compound  space group  theory  net spin magnetization [T]
CrNi9Zn2  P4/mmm  r²SCAN + spin-orbit coupling  0.08
iron cobalt rhodium silicide (Fe₄CoRhSi₂)  P-4m2  r²SCAN + spin-orbit coupling  1.33
Y₂Ni₅Pt₅ intermetallic  Pmmm  r²SCAN + spin-orbit coupling  0.21
LaCo2Si  Cmcm  r²SCAN + spin-orbit coupling  0.06